{"formula": "CuZnGa", "sg": "#216", "xc": "DFT (r2SCAN)", "first-neighbor distance r(Cu–Ga) [Å]": 2.47, "first-neighbor distance r(Cu–Zn) [Å]": 2.47}
{"formula": "Hf₄Ir₇Ge₆", "sg": "#229", "xc": "DFT (r2SCAN)", "first-neighbor distance r(Ir–Ge) [Å]": 2.54, "first-neighbor distance r(Hf–Ir) [Å]": 2.88}
{"formula": "LaYAu₂", "sg": "#38", "xc": "DFT (r2SCAN)", "first-neighbor distance r(Au–Au) [Å]": 3.08, "first-neighbor distance r(La–Au) [Å]": 3.08, "first-neighbor distance r(Y–Au) [Å]": 3.10}
{"formula": "NbCu2Zn", "sg": "P4/mmm", "xc": "DFT (r2SCAN)", "first-neighbor distance r(Cu–Zn) [Å]": 2.54, "first-neighbor distance r(Nb–Nb) [Å]": 2.74}